At the r2SCAN+U and HSE06 level, rhombohedral CoCrO3 (R-3, No. 148) shows an ε_inf of 6.20, a phonon contribution to the static permittivity of 3.49, a RI of 2.49, a linear birefringence of 0.051, a normal-incidence reflectivity from ε_∞ of 0.182 and an electronic part of the polarisability (α_el) of 6.90 Å³ per formula unit. At the HSE06 with spin–orbit coupling level, negative charge carriers (e⁻) in tetragonal MgZn2WN4 (I-42m, No. 121) shows a highest power factor normalised by the relaxation time at 300 K with a Seebeck coefficient of magnitude no less than 100 microvolts per K of 4.0 ×10¹⁰ W/(m K² s) and a highest power factor normalised by the relaxation time at 600 K with a Seebeck coefficient of magnitude no less than 100 microvolts per K of 17 ×10¹⁰ W/(m K² s). According to r2SCAN+rVV10, amorphous Al2O3-ZrO2-Nb2O5 (46.2 mol% Al2O3 and 5.3 mol% Nb2O5, balance ZrO2) (remark: a learned potential made the glass) has a mean Z*_Al of 2.96 e, a mean Z*_Nb of 5.28 e, a mean Z*_O of -2.16 e and a mean Z*_Zr of 4.82 e. At the DFT (r2SCAN) level, the (001) facet of tetragonal Mg2Ir (I4/mmm, No. 139) shows a surface energy σ of 0.61 J/m2. At the DFT (r2SCAN) level, monoclinic Zr8C4N3 (C2/m, No. 12) shows a N(E_F) of 0.24 per eV per atom. According to DFT (r2SCAN), orthorhombic Ag4In2Ga5 (Immm, No. 71) has an imaginary part of the interband dielectric function at 3 eV of 8.4 and an imaginary part of the interband dielectric function at 5 eV of 2.7. According to DFT (r2SCAN), orthorhombic Zr4RuCu (Cmmm, No. 65) has an elastic stiffness C44 of 62.8 GPa, an elastic stiffness C55 of 57.1 GPa and an elastic stiffness C66 of 68.2 GPa. At the DFT (r2SCAN) level, orthorhombic Y2GaSi3 (Imm2, No. 44) shows a width of the hyperbolic frequency range of 0.00 eV and an average interband ε₂ between 800 and 2500 nm of 37. According to DD-r2SCANH, orthorhombic SeO2 (Pmc21, No. 26) (uniaxial [010] strain of +3%, laterally clamped) has a calculated minimum direct band gap of 6.777 eV. According to r2SCAN+U and HSE06, CrGeMoO6 (P42nm) has an ε_s of 19.4. According to DFT (r2SCAN), anti-bixbyite Mg3P2 has an electron Fröhlich coupling constant of 0.633, an electron-polaron binding energy E_b of 31 meV, an electron-polaron mass m_pol of 0.37 m_0, a hole polaron coupling constant (Froehlich alpha) of 1.29, a h⁺ polaron binding energy of 64 meV and a m_pol (holes) of 2.0 m_0. At the DFT (r2SCAN) level, tetragonal RhAgZn2 (P4/mmm, No. 123) shows a rhodium electric field gradient (V_zz) of 3.98 ×10²¹ V/m², a (V_xx − V_yy)/V_zz at the Rh site of 0.00, a silver electric field gradient (V_zz) of -2.55 ×10²¹ V/m², a (V_xx − V_yy)/V_zz at the Ag site of 0.00, a zinc electric field gradient (V_zz) of 1.03 ×10²¹ V/m² and a (V_xx − V_yy)/V_zz at the Zn site of 0.00. At the r2SCAN, quasi-harmonic to first order level, orthorhombic Ba2YMn3O7 (Pmmm, No. 47) shows a r²SCAN orientation-averaged coefficient of linear thermal expansion at 300 K of 12.5 ppm/K, a r²SCAN mean coefficient of linear thermal expansion (CLTE) between 300 and 1000 K of 13.9 ppm/K, a mode-averaged Grüneisen parameter at 300 K calculated with the r²SCAN functional of 1.80 and a r2SCAN thermal pressure coefficient at 300 K of 4.63 MPa/K. According to DFT (r2SCAN), Ta2FePdSn2 (I-42d) has an energy separation between the two highest valence bands of 0.00 eV. At the r2SCAN+rVV10 level, C7H7NO4S (P21/c) shows a m_e* of 6.60 m_0. According to r2SCAN+rVV10, tetragonal Ba3InSe4Br (I4/mcm, No. 140) (remark: without LO-TO splitting) has an ω_max(Γ) of 239 cm-1.